Computed values

CsLiPuBr5 (C2/c, monoclinic) | r2SCAN+U | EFG tensor eigenvalue V_zz for Cs: 7.02 ×10²¹ V/m² | EFG asymmetry (Cs): 0.12 | absolute value of the nuclear quadrupole coupling constant of cesium: 0.582 MHz | frequency of the uppermost Cs NQR line: 0.125 MHz | EFG tensor eigenvalue V_zz for Li: -0.026 ×10²¹ V/m² | EFG asymmetry (Li): 0.58